DFT results

LiTi3O6 in Cm; r²SCAN, harmonic; highest optical phonon frequency at the Gamma point calculated with r2SCAN without LO/TO splitting: 667 1/cm; phonon ω<sub>min</sub> (r2SCAN, negative if imaginary, else 0): -202 1/cm; lowest Γ-point optical phonon frequency (r2SCAN, negative if imaginary): 104 1/cm; maximum phonon frequency (r2SCAN): 677 1/cm; lowest wavenumber of the cell-doubling phonons calculated with r2SCAN (negative if imaginary): 68 1/cm